rhombohedral ordered GeS₀.₂Se₀.₆Te₀.₂ (space group R3m, rhombohedral), +1% biaxial strain in the (0001) plane | PET-OMAD-S (machine-learned potential) | frequency of the lowest Γ-point optical mode (negative values denote imaginary frequencies): 40.07 cm⁻¹
rhombohedral Mg₂NiAg₃ (space group R-3m, rhombohedral), on the lattice of Mg2NiCu3 | DFT-r2SCAN | frequency of the lowest Γ-point optical mode (negative values denote imaginary frequencies): -102.8 cm⁻¹